Crystal	Symmetry	Method	Remark	Mixing energy relative to CaF$_2$ and CaH$_2$ in the Fm$\bar{3}$m structure [meV/atom]
Ca4H5F3	P-43m	HSE06	doubtful: it includes the strain energy of another functional's geometry	6.064